Calculations on the (010) surface of NaLi4Mg4Zn5BeAl5Te20 (P1) with DFT-r2SCAN yield a surface energy of 0.37 J/m².
Calculations on a (001)-oriented surface of Ti1 W2 (I4/mmm) (4.7 Å film) with WC (remark: doubtful: it includes the strain energy of another functional's geometry) yield a surface energy of 4.12 J/m².
Calculations on the (110) surface of Zr2CO (C2/c) (ending in ZrO over O) with DFT-r2SCAN yield a surface energy of 1.64 J/m².
With DFT-r2SCAN, we obtain for a (001)-oriented surface of B1 N1 Ti2 (Cmcm) (4.5 Å film) a surface energy of 2.98 J/m².
With DFT-HSE06, we obtain for a (110)-oriented surface of Si4 Ta1 W1 (P4/mmm) (4.6 Å film) (remark: doubtful: it includes the strain energy of another functional's geometry) a surface energy of 2.40 J/m².
With DFT-r2SCAN, we obtain for a (041)-oriented surface of Ce1 O1 Si1 (Cmcm) a surface energy of 0.90 J/m².
With DFT-r2SCAN, we obtain for the (10-12) surface of TiSn (P63/mmc) a surface energy of 1.17 J/m².
Calculations on a (110)-oriented surface of O1 Ru1 Zr3 (Cmcm) (12.6 Å film) with DFT-r2SCAN yield a surface energy of 1.95 J/m².
Calculations on a (01-12)-oriented surface of Nb1 W9 (R-3m) with DFT-r2SCAN yield a surface energy of 3.94 J/m².
Calculations on a (11-20)-oriented surface of Ir3 Zn1 (P-6m2) (5.4 Å film) with DFT-r2SCAN (remark: doubtful: it includes the strain energy of another functional's geometry) yield a surface energy of 2.67 J/m².
Calculations on a (110)-oriented surface of Fe1 Nb4 Os3 Sb4 (P-43m) (no spin) with DFT-r2SCAN (remark: may be polar) yield a surface energy of 2.07 J/m².
With DFT-r2SCAN, we obtain for the (210) surface of Hf2N (Pnnm) a surface energy of 2.40 J/m².